Simulation summary

crystal	space group	method	remark	result
MoSn2S6	R-3	PBEsol+DMFT	-	electronic specific heat coefficient 5.931 mJ/(mol K²)
TiNiGe	Pnma	r2SCAN	doubtful: differences from other cells or methods may come from unequal k-meshes, smearings or other settings	α_V/3 (300 K) 9.249 10⁻⁶/K; thermodynamic Grüneisen parameter γ_th at 300 K 1.724; heat capacity at 300 K under constant pressure 69.09 J/(mol K); entropy at 298.15 K 80.31 J/(mol K)
NbNiCu	Immm	r2SCAN	-	ΔE_hull 55 meV per atom; cohesive energy 5.08 eV/atom; total density of states (TDOS) at E_F 0.70 per eV per atom; Sommerfeld parameter γ from the bare DOS at E_F 4.95 mJ/(mol K²); density ρ 9.07 g/cm^3
a-(Al2O3)0.29(SiO2)0.361(SrO)0.348	-	r²SCAN+rVV10	a learned potential made the glass	phonon contribution to the entropy at 300 K 2.07 k_B per atom; zero-point energy (ZPE) 86.0 meV per atom
VCrPt2	P4/mmm	PBEsol+DMFT	-	electronic specific heat coefficient 28.704 mJ/(mol K²)
CuBiTiS4	Imma	PBEsol+DMFT	-	electronic specific heat coefficient 0.952 mJ/(mol K²)
ScInTe2	R-3m	r2SCAN	-	entropy at 298.15 K 186.24 J/(mol K)
amorphous Si79H21 at 2.302 g/cm³	-	r²SCAN+rVV10	a learned potential made the glass	phonon contribution to the entropy at 300 K 2.10 k_B per atom; zero-point energy (ZPE) 91.1 meV per atom
LiZr2Zn3	P4332	r²SCAN, harmonic	-	upper edge divided by lower edge of the lowest-frequency gap in the r2SCAN phonon spectrum (set to 1 without a gap) 1.85; zero-point energy (r2SCAN) 34.1 meV per atom; vibrational entropy S_vib at 298 K (r2SCAN) 193.2 J/(mol K)
Y3Cu4As4O2	I4/mmm	r2SCAN	-	ΔE_hull 33 meV per atom; cohesive energy 4.91 eV/atom; total density of states (TDOS) at E_F 0.23 per eV per atom; Sommerfeld parameter γ from the bare DOS at E_F 7.0 mJ/(mol K²); density ρ 6.58 g/cm^3
Ru2NbIn	Fm-3m	r2SCAN	-	ΔE_hull 0.0 meV per atom; cohesive energy 5.72 eV/atom; total density of states (TDOS) at E_F 0.04 per eV per atom; Sommerfeld parameter γ from the bare DOS at E_F 0.40 mJ/(mol K²); density ρ 10.68 g/cm^3
Zr3Ru2Ir	P4/mmm	PBEsol+DMFT	-	electronic specific heat coefficient 8.784 mJ/(mol K²)
Li4Ta3NbO12	R3	r2SCAN	-	vibrational entropy at 50 K 16 J/(mol K); vibrational entropy at 100 K 74 J/(mol K); vibrational entropy at 200 K 222 J/(mol K); vibrational entropy at 298 K 356 J/(mol K); vibrational entropy at 600 K 654 J/(mol K); vibrational entropy at 1000 K 896 J/(mol K)
Nb5W4Rh	P4/mmm	r2SCAN	-	ΔE_hull 54 meV per atom; cohesive energy 7.06 eV/atom; total density of states (TDOS) at E_F 0.57 per eV per atom; Sommerfeld parameter γ from the bare DOS at E_F 13.3 mJ/(mol K²); density ρ 12.96 g/cm^3; formation energy with SOC -0.097 eV/atom
Sc6GeC2S3	C2/m	r2SCAN	-	ΔE_hull 69 meV per atom; cohesive energy 5.83 eV/atom; total density of states (TDOS) at E_F 0.12 per eV per atom; Sommerfeld parameter γ from the bare DOS at E_F 3.4 mJ/(mol K²); density ρ 3.83 g/cm^3
Mg2Fe2Ge2N	C2/m	PBEsol+DMFT	-	electronic specific heat coefficient 10.339 mJ/(mol K²)
Nb2VW	Fm-3m	r2SCAN	-	ΔE_hull 55 meV per atom; cohesive energy 6.38 eV/atom; total density of states (TDOS) at E_F 0.94 per eV per atom; Sommerfeld parameter γ from the bare DOS at E_F 8.84 mJ/(mol K²); density ρ 10.53 g/cm^3; formation energy with SOC 0.001 eV/atom
Nb6V2W	P-1	r2SCAN	-	ΔE_hull 65 meV per atom; cohesive energy 6.19 eV/atom; total density of states (TDOS) at E_F 0.94 per eV per atom; Sommerfeld parameter γ from the bare DOS at E_F 19.89 mJ/(mol K²); density ρ 9.20 g/cm^3; formation energy with SOC 0.024 eV/atom
ZrTi4Ni	P4/mmm	r2SCAN	-	ΔE_hull 63 meV per atom; cohesive energy 4.94 eV/atom; total density of states (TDOS) at E_F 0.97 per eV per atom; Sommerfeld parameter γ from the bare DOS at E_F 13.80 mJ/(mol K²); density ρ 5.60 g/cm^3
ZrNbSe4	I-4m2	PBEsol+DMFT	-	electronic specific heat coefficient 6.198 mJ/(mol K²)
VSn	R-3m	PBEsol+DMFT	-	electronic specific heat coefficient 18.376 mJ/(mol K²)
LiAuGe2Cl6	Pa-3	a learned potential, harmonic, at constant volume, without any electrons' part, on a structure that the potential relaxed and DFT didn't	-	harmonic phonon heat capacity at 298 K calculated with a machine-learned potential 230 J/(mol K)
MgPt6In	P4/mmm	r2SCAN	-	ΔE_hull 2 meV per atom; cohesive energy 5.30 eV/atom; total density of states (TDOS) at E_F 0.78 per eV per atom; Sommerfeld parameter γ from the bare DOS at E_F 14.64 mJ/(mol K²); density ρ 17.35 g/cm^3; formation energy with SOC -0.496 eV/atom
MgCdZn2O4	I-42m	r2SCAN	-	vibrational entropy at 50 K 16.0 J/(mol K); vibrational entropy at 100 K 50.4 J/(mol K); vibrational entropy at 200 K 118.4 J/(mol K); vibrational entropy at 298 K 176.0 J/(mol K); vibrational entropy at 600 K 298.4 J/(mol K); vibrational entropy at 1000 K 396.0 J/(mol K)
langasite-type La3Ga5HfO14	-	r2SCAN	-	vibrational entropy at 50 K 44 J/(mol K); vibrational entropy at 100 K 143 J/(mol K); vibrational entropy at 200 K 338 J/(mol K); vibrational entropy at 298 K 499 J/(mol K); vibrational entropy at 600 K 846 J/(mol K); vibrational entropy at 1000 K 1127 J/(mol K)
La4RhSn8	Pmm2	r2SCAN	-	ΔE_hull 32 meV per atom; cohesive energy 4.38 eV/atom; total density of states (TDOS) at E_F 0.51 per eV per atom; Sommerfeld parameter γ from the bare DOS at E_F 15.6 mJ/(mol K²); density ρ 7.20 g/cm^3; formation energy with SOC -0.746 eV/atom
BaIn4Sn2	Cmmm	r2SCAN	-	ΔE_hull 100 meV per atom; cohesive energy 2.86 eV/atom; total density of states (TDOS) at E_F 0.45 per eV per atom; Sommerfeld parameter γ from the bare DOS at E_F 7.49 mJ/(mol K²); density ρ 6.46 g/cm^3; formation energy with SOC -0.268 eV/atom
La3N2	R-3m	r²SCAN+rVV10	-	ΔE_hull 9 meV per atom; cohesive energy 5.74 eV/atom; total density of states (TDOS) at E_F 0.61 per eV per atom; Sommerfeld parameter γ from the bare DOS at E_F 7.20 mJ/(mol K²); density ρ 6.49 g/cm^3
Ba6SrZr(BO3)6	R-3	r2SCAN	-	constant-volume heat capacity at 50 K 134 J/(mol K); constant-volume heat capacity at 100 K 298 J/(mol K); constant-volume heat capacity at 200 K 464 J/(mol K); constant-volume heat capacity at 298 K 557 J/(mol K); constant-volume heat capacity at 600 K 698 J/(mol K); constant-volume heat capacity at 1000 K 755 J/(mol K)
Mg3BeP2N6	P1	r2SCAN	-	α_V/3 (300 K) 4.774 10⁻⁶/K; thermodynamic Grüneisen parameter γ_th at 300 K 1.025; heat capacity at 300 K under constant pressure 180.7 J/(mol K); entropy at 298.15 K 130.4 J/(mol K)
RuIr3Cu2B3	Amm2	r2SCAN	-	ΔE_hull 19 meV per atom; cohesive energy 6.21 eV/atom; total density of states (TDOS) at E_F 0.43 per eV per atom; Sommerfeld parameter γ from the bare DOS at E_F 9.00 mJ/(mol K²); density ρ 13.85 g/cm^3; formation energy with SOC -0.196 eV/atom
ZrMn6GaGe5	P-6m2	r2SCAN	-	ΔE_hull 27 meV per atom; cohesive energy 3.91 eV/atom; total density of states (TDOS) at E_F 0.23 per eV per atom; Sommerfeld parameter γ from the bare DOS at E_F 7.2 mJ/(mol K²); density ρ 7.68 g/cm^3